Computed values

Task: estimate the PET-MAD-S 1.6 (machine-learned potential) result for TaTcIrAl in P4/nmm, no. 129.
Answer: cell volume V 119.4 Å³ and number of atoms in the cell 8

Task: estimate the MACE-MPA-0 (machine-learned potential) result for Zr2Ir2Zn in P4/mbm.
Answer: cell volume V (10 atoms) 183.0 Å³ and volume per atom 18.30 Å³

Task: estimate the PBEsol result for Sr2SnZrO6 in P4/mmm, no. 123.
Answer: cell volume V (Z = 1) 136.7 Å³

Q: What does MACE-MPA-0 (machine-learned potential) give for HfPd8Al2 in Immm, no. 71?
A: The cell volume V (Z = 2) is 348.9 Å³ and the volume per atom is 15.86 Å³.

Q: What does PBEsol give for RuNi2Al6 in P-3m1, no. 164?
A: The cell volume V (9 atoms) is 138.9 Å³.

Q: What does r2SCAN give for Y3BiN2 in Immm, no. 71?
A: The cell volume V is 245.6 Å³ and the number of atoms in the cell is 12.

Task: estimate the PET-OMat-S (machine-learned potential) result for SrGeV2O8 in P-3, no. 147.
Answer: cell volume V 177.7 Å³ and number of formula units Z 1

Task: estimate the vdW-DF3-opt2 result for WReS4 in Pmmn, no. 59.
Answer: cell volume V (12 atoms) 211.4 Å³

Task: estimate the PBE+U result for Sr3ScFeO6 in R-3c, no. 167.
Answer: cell volume V (hexagonal axes) 928.0 Å³ and number of atoms in the cell 66

Task: estimate the r2SCAN result for MgTi2C in R-3m, no. 166.
Answer: cell volume V (hexagonal axes, Z = 3) 184.3 Å³ and volume per atom 15.36 Å³

Task: estimate the r2SCAN+U result for Bi2MnO6 in P4_2/mnm, no. 136.
Answer: cell volume V 234.7 Å³, number of formula units Z 2 and volume per atom 13.04 Å³

Task: estimate the PET-MAD-S 1.6 (machine-learned potential) result for Hg2SiTe4 in Aem2, no. 39.
Answer: cell volume V (28 atoms) 926.3 Å³

Task: estimate the r2SCAN+rVV10 result for copper chromium disulfide in R3m, no. 160.
Answer: cell volume V (hexagonal axes, Z = 3) 193.7 Å³ and volume per atom 16.14 Å³

Q: What does GFN1-xTB (tight binding) give for Ge5Sn in I-4m2, no. 119?
A: The cell volume V (Z = 2) is 306.1 Å³.

Task: estimate the r2SCAN result for K6MgCl8 in Cmce, no. 64.
Answer: cell volume V (Z = 4) 1781 Å³

Task: estimate the HSE06+D3 result for La2CBr2 in R-3m, no. 166.
Answer: cell volume V (hexagonal axes) 403.1 Å³, number of atoms in the cell 15 and volume per atom 26.87 Å³

Q: What does r2SCAN give for FeOs3 in P6_3/mmc, no. 194?
A: The cell volume V is 106.6 Å³ and the number of atoms in the cell is 8.

Q: What does r2SCAN give for KLiO in Cmce, no. 64?
A: The cell volume V (24 atoms) is 348.7 Å³.

Q: What does SevenNet-0 (machine-learned potential) give for Zn3HgS2Se2 in R3m, no. 160?
A: The cell volume V (hexagonal axes) is 565.0 Å³ and the number of atoms in the cell is 24.

Q: What does PBEsol give for AuAg2Cl3 in Cmcm?
A: The cell volume V (24 atoms) is 506.8 Å³.

Task: estimate the r2SCAN result for Ta7W5 in P4/mmm, no. 123.
Answer: cell volume V (12 atoms) 203.6 Å³ and volume per atom 16.97 Å³

Q: What does r2SCAN+U give for Li4Fe3Cr3Nb2O16 in Cm, no. 8?
A: The cell volume V (Z = 2) is 576.2 Å³.

Task: estimate the HSE06 result for NiWO4 in P2/c.
Answer: cell volume V (Z = 2) 128.3 Å³

Q: What does SevenNet-0 (machine-learned potential) give for LaAuAl in P-62m, no. 189?
A: The cell volume V (Z = 3) is 213.2 Å³.

Task: estimate the MACE-MPA-0 (machine-learned potential) result for GeBi2S2Te2 in Cm, no. 8.
Answer: cell volume V 873.5 Å³ and number of atoms in the cell 28

Task: estimate the r2SCAN+U result for nickel(III) fluoride in R-3, no. 148.
Answer: cell volume V (hexagonal axes) 257.3 Å³ and number of atoms in the cell 24

Task: estimate the rev-vdW-DF2 result for Ge2HfCl7F in Cm, no. 8.
Answer: cell volume V (Z = 2) 562.7 Å³ and volume per atom 25.58 Å³

Q: What does r2SCAN give for Nb5Ru in Cmmm, no. 65?
A: The cell volume V (Z = 2) is 205.7 Å³.

Task: estimate the r2SCAN result for Rh4BeAl3 in I4/mmm, no. 139.
Answer: cell volume V (Z = 2) 201.1 Å³

Q: What does r2SCAN give for CoBeB in P-62m, no. 189?
A: The cell volume V (Z = 3) is 69.48 Å³ and the volume per atom is 7.720 Å³.

Task: estimate the r2SCAN result for V36MoRh17C18 in P-6m2, no. 187.
Answer: cell volume V (Z = 1) 819.4 Å³

Q: What does HSE06+D3(BJ) give for In3AlS6 in Cm?
A: The cell volume V is 429.8 Å³ and the number of atoms in the cell is 20.